Simulation summary

* Ti5WZn2 (I4/mmm): r2SCAN meta-GGA hull distance 37 meV/atom, E_coh 4.40 eV/atom, DOS(E_F) 0.93 per eV per atom, bare linear specific-heat coefficient γ_b 17.60 mJ/(mol K²), crystallographic density D_x 7.16 g/cm³, formation energy with SOC -0.107 eV/atom
* scandium monogermanide (ScGe) (No. 63): r2SCAN meta-GGA hull distance 0.0 meV/atom, E_coh 4.85 eV/atom, DOS(E_F) 0.47 per eV per atom, bare linear specific-heat coefficient γ_b 2.22 mJ/(mol K²), crystallographic density D_x 5.12 g/cm³
* Au6In5 (No. 65): r2SCAN meta-GGA hull distance 45 meV/atom, E_coh 3.17 eV/atom, DOS(E_F) 0.34 per eV per atom, bare linear specific-heat coefficient γ_b 8.9 mJ/(mol K²), crystallographic density D_x 12.47 g/cm³, formation energy with SOC -0.211 eV/atom
* Y2Ni4As3P (No. 115): r2SCAN meta-GGA hull distance 77 meV/atom, E_coh 4.78 eV/atom, DOS(E_F) 0.32 per eV per atom, bare linear specific-heat coefficient γ_b 7.6 mJ/(mol K²), crystallographic density D_x 7.17 g/cm³
* La3Pd4 (No. 148): r2SCAN meta-GGA hull distance 8 meV/atom, E_coh 4.88 eV/atom, DOS(E_F) 0.60 per eV per atom, bare linear specific-heat coefficient γ_b 9.94 mJ/(mol K²), crystallographic density D_x 8.50 g/cm³
* Sr2Cu4SnGe3 (No. 115): r2SCAN meta-GGA hull distance 46 meV/atom, E_coh 3.76 eV/atom, DOS(E_F) 0.37 per eV per atom, bare linear specific-heat coefficient γ_b 8.7 mJ/(mol K²), crystallographic density D_x 6.60 g/cm³, formation energy with SOC -0.350 eV/atom
* ScHfZn4 (No. 47): r2SCAN meta-GGA hull distance 9 meV/atom, E_coh 3.05 eV/atom, DOS(E_F) 0.63 per eV per atom, bare linear specific-heat coefficient γ_b 8.88 mJ/(mol K²), crystallographic density D_x 8.02 g/cm³, formation energy with SOC -0.339 eV/atom
* LaIrIn (C2/m): r2SCAN meta-GGA hull distance 18 meV/atom, E_coh 5.24 eV/atom, DOS(E_F) 0.42 per eV per atom, bare linear specific-heat coefficient γ_b 2.94 mJ/(mol K²), crystallographic density D_x 10.16 g/cm³, formation energy with SOC -0.743 eV/atom
* ordered Ta0.5Nb0.5Mo3 (No. 123): r2SCAN meta-GGA hull distance 9 meV/atom, E_coh 6.13 eV/atom, DOS(E_F) 0.53 per eV per atom, bare linear specific-heat coefficient γ_b 4.96 mJ/(mol K²), crystallographic density D_x 10.95 g/cm³, formation energy with SOC -0.107 eV/atom
* SrPdCu4 (No. 187): r2SCAN meta-GGA hull distance 10 meV/atom, E_coh 3.77 eV/atom, DOS(E_F) 0.27 per eV per atom, bare linear specific-heat coefficient γ_b 3.84 mJ/(mol K²), crystallographic density D_x 7.66 g/cm³
* CrNi9In2 (P4/mmm): r2SCAN meta-GGA hull distance 54 meV/atom, E_coh 4.20 eV/atom, DOS(E_F) 0.88 per eV per atom, bare linear specific-heat coefficient γ_b 24.7 mJ/(mol K²), crystallographic density D_x 9.31 g/cm³
* PdAuTe4 (C2/m): r²SCAN+rVV10 hull distance 6 meV/atom, E_coh 3.25 eV/atom, DOS(E_F) 0.42 per eV per atom, bare linear specific-heat coefficient γ_b 5.94 mJ/(mol K²), crystallographic density D_x 8.87 g/cm³, formation energy with SOC -0.201 eV/atom
* Zr2Te3 (No. 167): r²SCAN+rVV10 hull distance 72 meV/atom, E_coh 4.90 eV/atom, DOS(E_F) 0.56 per eV per atom, bare linear specific-heat coefficient γ_b 6.65 mJ/(mol K²), crystallographic density D_x 6.38 g/cm³, formation energy with SOC -0.999 eV/atom
* ordered Ta0.5Nb0.5W2 (No. 164): r2SCAN meta-GGA hull distance 19 meV/atom, E_coh 7.78 eV/atom, DOS(E_F) 0.41 per eV per atom, bare linear specific-heat coefficient γ_b 2.88 mJ/(mol K²), crystallographic density D_x 16.97 g/cm³, formation energy with SOC -0.066 eV/atom
* Ti2Zn2In (No. 65): r2SCAN meta-GGA hull distance 41 meV/atom, E_coh 3.18 eV/atom, DOS(E_F) 0.41 per eV per atom, bare linear specific-heat coefficient γ_b 4.80 mJ/(mol K²), crystallographic density D_x 6.85 g/cm³
* Ti2ZnGe3 (No. 38): r2SCAN meta-GGA hull distance 46 meV/atom, E_coh 4.14 eV/atom, DOS(E_F) 0.47 per eV per atom, bare linear specific-heat coefficient γ_b 6.72 mJ/(mol K²), crystallographic density D_x 6.69 g/cm³
* Ti3Mn3Ge2Si (P-62m): r2SCAN meta-GGA hull distance 0.0 meV/atom, E_coh 4.64 eV/atom, DOS(E_F) 0.42 per eV per atom, bare linear specific-heat coefficient γ_b 8.91 mJ/(mol K²), crystallographic density D_x 5.99 g/cm³
* Sr2Ni3CuP4 (No. 115): r2SCAN meta-GGA hull distance 56 meV/atom, E_coh 4.28 eV/atom, DOS(E_F) 0.47 per eV per atom, bare linear specific-heat coefficient γ_b 11.2 mJ/(mol K²), crystallographic density D_x 5.70 g/cm³
* Rb3Na2MgF9 (No. 164): r2SCAN meta-GGA hull distance 64 meV/atom, E_coh 3.65 eV/atom, DOS(E_F) 0.91 per eV per atom, bare linear specific-heat coefficient γ_b 31.9 mJ/(mol K²), crystallographic density D_x 3.53 g/cm³
* YMgCuAu (No. 216): r2SCAN meta-GGA hull distance 74 meV/atom, E_coh 3.78 eV/atom, DOS(E_F) 0.55 per eV per atom, bare linear specific-heat coefficient γ_b 5.20 mJ/(mol K²), crystallographic density D_x 8.00 g/cm³, formation energy with SOC -0.509 eV/atom
* Cu2MgMnS4 (No. 121): r2SCAN meta-GGA hull distance 58 meV/atom, E_coh 3.86 eV/atom, DOS(E_F) 0.33 per eV per atom, bare linear specific-heat coefficient γ_b 6.24 mJ/(mol K²), crystallographic density D_x 3.60 g/cm³
* K3PaU2S6 (No. 12): r²SCAN+rVV10 hull distance 17 meV/atom, E_coh 5.11 eV/atom, DOS(E_F) 0.40 per eV per atom, bare linear specific-heat coefficient γ_b 11.3 mJ/(mol K²), crystallographic density D_x 5.40 g/cm³, formation energy with SOC -1.759 eV/atom
* Sr2Ag3Ga5 (No. 115): r2SCAN meta-GGA hull distance 50 meV/atom, E_coh 2.98 eV/atom, DOS(E_F) 0.34 per eV per atom, bare linear specific-heat coefficient γ_b 8.1 mJ/(mol K²), crystallographic density D_x 6.44 g/cm³
* LuNi2B2 (No. 15): r2SCAN meta-GGA hull distance 0.0 meV/atom, E_coh 5.80 eV/atom, DOS(E_F) 0.45 per eV per atom, bare linear specific-heat coefficient γ_b 5.30 mJ/(mol K²), crystallographic density D_x 9.02 g/cm³
* GdOsRhSi2 (No. 119): r2SCAN meta-GGA hull distance 0.0 meV/atom, E_coh 6.37 eV/atom, DOS(E_F) 0.31 per eV per atom, bare linear specific-heat coefficient γ_b 3.70 mJ/(mol K²), crystallographic density D_x 10.09 g/cm³, formation energy with SOC -0.981 eV/atom
* MgCuAs2 (No. 69): r2SCAN meta-GGA hull distance 130 meV/atom, E_coh 3.06 eV/atom, DOS(E_F) 0.37 per eV per atom, bare linear specific-heat coefficient γ_b 3.52 mJ/(mol K²), crystallographic density D_x 5.47 g/cm³
* Zr2NbB6 (No. 191): r2SCAN meta-GGA hull distance 2 meV/atom, E_coh 7.07 eV/atom, DOS(E_F) 0.20 per eV per atom, bare linear specific-heat coefficient γ_b 4.32 mJ/(mol K²), crystallographic density D_x 6.34 g/cm³
* MnAu8Zn2 (No. 12): r2SCAN meta-GGA hull distance 9 meV/atom, E_coh 3.23 eV/atom, DOS(E_F) 0.24 per eV per atom, bare linear specific-heat coefficient γ_b 6.3 mJ/(mol K²), crystallographic density D_x 15.91 g/cm³, formation energy with SOC -0.190 eV/atom
* Pd5Sn7 (No. 5): r2SCAN meta-GGA hull distance 43 meV/atom, E_coh 3.99 eV/atom, DOS(E_F) 0.33 per eV per atom, bare linear specific-heat coefficient γ_b 9.4 mJ/(mol K²), crystallographic density D_x 8.83 g/cm³, formation energy with SOC -0.371 eV/atom
* VRh6Ge (No. 123): r2SCAN meta-GGA hull distance 40 meV/atom, E_coh 5.50 eV/atom, DOS(E_F) 0.62 per eV per atom, bare linear specific-heat coefficient γ_b 11.68 mJ/(mol K²), crystallographic density D_x 11.3 g/cm³
* Nb2Co2Zn (No. 71): r2SCAN meta-GGA hull distance 130 meV/atom, E_coh 4.79 eV/atom, DOS(E_F) 0.62 per eV per atom, bare linear specific-heat coefficient γ_b 7.35 mJ/(mol K²), crystallographic density D_x 8.73 g/cm³
* Ce2Re2Si2C (No. 12): r2SCAN meta-GGA hull distance 0.0 meV/atom, E_coh 6.33 eV/atom, DOS(E_F) 0.73 per eV per atom, bare linear specific-heat coefficient γ_b 12.11 mJ/(mol K²), crystallographic density D_x 9.38 g/cm³, formation energy with SOC -0.610 eV/atom